{"formula": "GaS", "sg": "R-3m, no. 166", "case": "free carriers (electrons)", "xc": "PBEsol on HSE06 bands", "remark": "Along at least one direction, the mobility isn't converged", "conductivity mass at 300 K (a) [m_e]": 0.57, "conductivity mass at 300 K (c) [m_e]": 0.43}